| compound | symmetry | functional | result | lab value |
|---|---|---|---|---|
| Ca2MnVO6 | #2 | r2SCAN+U | energy above hull (E_hull) 68 meV per atom; N(E_F) 0.016 per eV per atom; Sommerfeld parameter γ from the bare DOS at E_F 0.4 mJ/(mol K²); mass density 4.31 g/cc | - |
| Sr3In2Bi4 | #58 | r2SCAN+rVV10 | energy above hull (E_hull) 7 meV per atom; cohesive energy 3.11 eV per atom; N(E_F) 0.017 per eV per atom; Sommerfeld parameter γ from the bare DOS at E_F 0.36 mJ/(mol K²); mass density 6.89 g/cc; E_form (SOC) -0.741 eV per atom | - |
| Hf4AuC2As | #187 | DFT (r2SCAN) | energy above hull (E_hull) 57 meV per atom; cohesive energy 6.81 eV per atom; N(E_F) 0.41 per eV per atom; Sommerfeld parameter γ from the bare DOS at E_F 7.76 mJ/(mol K²); mass density 13.02 g/cc; E_form (SOC) -0.942 eV per atom | - |
| Mg6Au10Zn | P-31m | DFT (r2SCAN) | energy above hull (E_hull) 75 meV per atom; cohesive energy 3.13 eV per atom; N(E_F) 0.33 per eV per atom; Sommerfeld parameter γ from the bare DOS at E_F 13.3 mJ/(mol K²); mass density 12.04 g/cc; E_form (SOC) -0.425 eV per atom | - |
| LaMnCuP2 | #119 | DFT (r2SCAN) | energy above hull (E_hull) 0.0 meV per atom; cohesive energy 4.53 eV per atom; N(E_F) 0.21 per eV per atom; Sommerfeld parameter γ from the bare DOS at E_F 2.45 mJ/(mol K²); mass density 5.91 g/cc | - |
| La3Rh2Cu2Si4 | Immm | DFT (r2SCAN) | energy above hull (E_hull) 76 meV per atom; cohesive energy 5.27 eV per atom; N(E_F) 0.62 per eV per atom; Sommerfeld parameter γ from the bare DOS at E_F 15.9 mJ/(mol K²); mass density 6.64 g/cc | - |
| ScCu2Ga | #194 | DFT (r2SCAN) | energy above hull (E_hull) 18 meV per atom; cohesive energy 4.07 eV per atom; N(E_F) 0.53 per eV per atom; Sommerfeld parameter γ from the bare DOS at E_F 5.04 mJ/(mol K²); mass density 6.65 g/cc | - |
| Mg2ZrRh4Ge | #123 | DFT (r2SCAN) | energy above hull (E_hull) 12 meV per atom; cohesive energy 5.10 eV per atom; N(E_F) 0.24 per eV per atom; Sommerfeld parameter γ from the bare DOS at E_F 4.56 mJ/(mol K²); mass density 8.65 g/cc | - |
| Nb2MnPd | #123 | DFT (r2SCAN) | energy above hull (E_hull) 129 meV per atom; cohesive energy 5.19 eV per atom; N(E_F) 0.47 per eV per atom; Sommerfeld parameter γ from the bare DOS at E_F 4.40 mJ/(mol K²); mass density 8.94 g/cc | - |
| Ca2Pd2Ge3 | #63 | DFT (r2SCAN) | energy above hull (E_hull) 32 meV per atom; cohesive energy 4.16 eV per atom; N(E_F) 0.30 per eV per atom; Sommerfeld parameter γ from the bare DOS at E_F 4.97 mJ/(mol K²); mass density 6.18 g/cc | - |
| Hf3Pd2Zn4 | #12 | DFT (r2SCAN) | energy above hull (E_hull) 44 meV per atom; cohesive energy 4.13 eV per atom; N(E_F) 0.50 per eV per atom; Sommerfeld parameter γ from the bare DOS at E_F 10.62 mJ/(mol K²); mass density 11.38 g/cc; E_form (SOC) -0.438 eV per atom | - |
| Mg2Rh3Te | #164 | DFT (r2SCAN) | energy above hull (E_hull) 81 meV per atom; cohesive energy 4.13 eV per atom; N(E_F) 0.53 per eV per atom; Sommerfeld parameter γ from the bare DOS at E_F 7.44 mJ/(mol K²); mass density 8.63 g/cc; E_form (SOC) -0.456 eV per atom | - |
| Mg3Ag3Sn | #176 | DFT (r2SCAN) | energy above hull (E_hull) 60 meV per atom; cohesive energy 2.55 eV per atom; N(E_F) 0.29 per eV per atom; Sommerfeld parameter γ from the bare DOS at E_F 4.76 mJ/(mol K²); mass density 6.27 g/cc; E_form (SOC) -0.127 eV per atom | - |
| Mg3RhPd2 | P-3m1 | DFT (r2SCAN) | energy above hull (E_hull) 0.0 meV per atom; cohesive energy 3.80 eV per atom; N(E_F) 0.16 per eV per atom; Sommerfeld parameter γ from the bare DOS at E_F 2.28 mJ/(mol K²); mass density 7.06 g/cc | - |
| Pu7O12 | R-3 | DFT (r2SCAN) | energy above hull (E_hull) 0.0 meV per atom; cohesive energy 6.52 eV per atom; N(E_F) 1.07 per eV per atom; Sommerfeld parameter γ from the bare DOS at E_F 47.7 mJ/(mol K²); mass density 11.02 g/cc; E_form (SOC) -3.535 eV per atom | - |
| Sc2Ru2Ga | #127 | DFT (r2SCAN) | energy above hull (E_hull) 75 meV per atom; cohesive energy 5.25 eV per atom; N(E_F) 0.37 per eV per atom; Sommerfeld parameter γ from the bare DOS at E_F 4.30 mJ/(mol K²); mass density 6.99 g/cc | - |
| Hf6GaSn | #200 | DFT (r2SCAN) | energy above hull (E_hull) 113 meV per atom; cohesive energy 5.75 eV per atom; N(E_F) 0.86 per eV per atom; Sommerfeld parameter γ from the bare DOS at E_F 16.24 mJ/(mol K²); mass density 12.53 g/cc; E_form (SOC) -0.215 eV per atom | - |
| Sc3Co8Ga | R3m | DFT (r2SCAN) | energy above hull (E_hull) 29 meV per atom; cohesive energy 4.64 eV per atom; N(E_F) 1.00 per eV per atom; Sommerfeld parameter γ from the bare DOS at E_F 28.2 mJ/(mol K²); mass density 6.99 g/cc | - |
| Zr2TaNbGe2 | #71 | DFT (r2SCAN) | energy above hull (E_hull) 0.0 meV per atom; cohesive energy 6.34 eV per atom; N(E_F) 0.43 per eV per atom; Sommerfeld parameter γ from the bare DOS at E_F 6.06 mJ/(mol K²); mass density 8.94 g/cc; E_form (SOC) -0.747 eV per atom | - |
| Y2Sb2O | C2/m | r2SCAN+rVV10 | energy above hull (E_hull) 87 meV per atom; cohesive energy 5.41 eV per atom; N(E_F) 0.18 per eV per atom; Sommerfeld parameter γ from the bare DOS at E_F 2.10 mJ/(mol K²); mass density 5.93 g/cc; E_form (SOC) -1.985 eV per atom | - |
| Fe10Al6B | #162 | DFT (r2SCAN) | energy above hull (E_hull) 122 meV per atom; cohesive energy 4.50 eV per atom; N(E_F) 0.54 per eV per atom; Sommerfeld parameter γ from the bare DOS at E_F 21.6 mJ/(mol K²); mass density 5.84 g/cc | - |
| Ba2BiSb2 | #127 | r2SCAN+rVV10 | energy above hull (E_hull) 54 meV per atom; cohesive energy 3.49 eV per atom; N(E_F) 0.59 per eV per atom; Sommerfeld parameter γ from the bare DOS at E_F 6.95 mJ/(mol K²); mass density 6.64 g/cc; E_form (SOC) -0.973 eV per atom | - |
| CaNi4P2 | #136 | DFT (r2SCAN) | energy above hull (E_hull) 17 meV per atom; cohesive energy 4.64 eV per atom; N(E_F) 0.63 per eV per atom; Sommerfeld parameter γ from the bare DOS at E_F 10.29 mJ/(mol K²); mass density 6.28 g/cc | - |
| Nb2InC MAX phase | - | DFT (r2SCAN) | energy above hull (E_hull) 0.0 meV per atom; cohesive energy 6.24 eV per atom; N(E_F) 0.42 per eV per atom; Sommerfeld parameter γ from the bare DOS at E_F 4.00 mJ/(mol K²); mass density 8.21 g/cc | Sommerfeld coefficient = 12.6 mJ/(mol K²) (polycrystal, low-temperature heat capacity), density = 8.3 g/cm³ (theoretical density from lattice parameters) |